Simulation summary

formula	symmetry	system	method	surface formation energy [J/m2]
NiCoV2Si2	R-3m	(11-20) facet, 3.8 Å thick layer	PET-OMat-S (machine-learned potential)	1.9
CaSc2O4 (calcium scandate)	Cmcm	(110) facet	DFT (r2SCAN)	1.4
okayamalite (Ca2B2SiO7)	-	(100) facet, 10.6 Å thick layer	DFT (PBEsol)	0.9
RhFeCa2O6	P-1	(11-2) facet, terminated by a half-occupied layer of O, with Ca2FeRhO2 beneath	DFT (r2SCAN)	1.2
Ti2Ge	Pnma	(103) facet	DFT (r2SCAN)	2.0
TiCdTeO6	P312	(11-20) facet, 5.2 Å thick layer	hybrid DFT (HSE06)	1.0
ordered AlAs0.2P0.8	Cmc2_1	(100) facet	r²SCAN+rVV10	1.0
ZnIr2Ti	Fm-3m	(100) facet	DFT (r2SCAN)	2.9